alpha-PtO$_{2}$ (P$\bar{3}$m1); r2SCAN+rVV10; static relative permittivity: 10.3
LuPO4 (Cmcm); r2SCAN; static relative permittivity: 14.4
CdZn$_{2}$PBr$_{3}$ (Pm); r2SCAN+rVV10; static relative permittivity: 8.3
Sn$_{3}$SeS$_{2}$ (P2$_{1}$/c); r2SCAN; static relative permittivity: 23.9
MgH2 (Pa-3); PBEsol; static relative permittivity: 32.0
galenobismutite (PbBi$_{2}$S$_{4}$); r2SCAN; static relative permittivity: 108.6
BiSbSe$_{3}$ (Cc); PBE (remark: doubtful); static relative permittivity: 46.0
Y$_{2}$GeSiO$_{7}$ (Cm); PBEsol; static relative permittivity: 10.1
epsilon-VO(PO$_{4}$) (Cc); r2SCAN; static relative permittivity: 12.2
ZrAuIn (F$\bar{4}$3m); r2SCAN; static relative permittivity: 23.7
CsKO (F$\bar{4}$3m), +0.8% biaxial strain parallel to (111); LDA; static relative permittivity: 11.2
SrCaNF (R3m); r2SCAN; static relative permittivity: 18.7